| Crystal | Symmetry | Theory | Energy above hull [meV/atom] | Density [g/cm³] |
|---|---|---|---|---|
| CdCoPuO6 | P-31c | r2SCAN+U | 122 | 7.70 |